Computed values

According to r2SCAN+rVV10, TaPO2N2 [Cc] has a cell volume of 221.0 Å³, a number of atoms in the cell of 24 and a volume per atom of 9.210 Å³. According to HISS, In₃Al₂GaP₆ [No. 12] has a cell volume of 436.6 Å³ and a number of atoms in the cell of 24. According to TM, Ga₃BP₄ [No. 115] has a cell volume (8 atoms) of 141.5 Å³. At the HSE06 level, SrPH [No. 160] shows a cell volume (hexagonal axes) of 187.9 Å³ and a number of formula units Z of 3. At the r²SCAN level, La₂Sn₂O₇ [No. 227] shows a cell volume (88 atoms) of 1236 Å³. At the RPBE level, Fe2TiO4 [Imma] shows a cell volume (Z = 4) of 313.3 Å³. According to r²SCAN, SrMnRhAs₂ [No. 22] has a cell volume of 406.1 Å³ and a number of atoms in the cell of 20. According to MS2, TlBiS₂ [No. 166] has a cell volume (hexagonal axes) of 322.4 Å³, a number of atoms in the cell of 12 and a volume per atom of 26.87 Å³. At the r2SCAN+rVV10 level, KLiSnTe₂ [No. 62] shows a cell volume (20 atoms) of 656.8 Å³. At the GGA-PBEsol level, 4H-Ge [No. 194] shows a cell volume of 187.7 Å³ and a number of atoms in the cell of 8. According to r²SCAN, CoPd3 [Pmmn] has a cell volume (Z = 2) of 114.5 Å³. At the B3LYP level, chalcopyrite CuGaTe2 [I-42d] shows a cell volume (Z = 4) of 467.7 Å³.